Task: estimate the r2SCAN+rVV10 result for CuAgBr2 in No. 8.
Answer: electron effective mass 0.38 m0

Q: What does r2SCAN+D3(BJ) give for InPCl6 in P312?
A: The electron effective mass is 1.27 m0.

Q: What does PBEsol give for GaIn5P6 in No. 157?
A: The electron effective mass is 0.06 m0.

Task: estimate the r2SCAN result for SrRhF5 in C2/c.
Answer: electron effective mass 1.70 m0

Q: What does r2SCAN+rVV10 give for PmBr2F in No. 160?
A: The electron effective mass is 0.93 m0.

Task: estimate the r2SCAN+rVV10 result for Rb3PrAc2S6 in C2/m.
Answer: electron effective mass 0.61 m0

Q: What does r2SCAN+rVV10 give for TiLaRbS4 in No. 11?
A: The electron effective mass is 2.50 m0.

Q: What does r2SCAN+rVV10 give for IrBrCl2 in No. 12?
A: The electron effective mass is 1.90 m0.

Q: What does r2SCAN+rVV10 give for Na2MnHf2Se6 in C2/m?
A: The electron effective mass is 0.75 m0.

Q: What does r2SCAN+rVV10 give for Tl2SI6 in Fm-3m?
A: The electron effective mass is 0.18 m0.

Q: What does r2SCAN give for cubic KSbF6?
A: The electron effective mass is 0.93 m0.